Within r²SCAN, Pa2BeB10 (space group Pbam, No. 55) is found to have a reflectance (450 nm) of 45 %, a reflectance (550 nm) of 36 %, a reflectance (633 nm) of 41 % and a reflectance (650 nm) of 43 %.